DFT results

PET-OMat-S (machine-learned potential) predicts that Pt₃Au (P6̄m2) has a volume of 16.2 Å³ per atom.
r2SCAN gives Au₅ZnBi (P4/mmm) a volume of 19.9 Å³ per atom.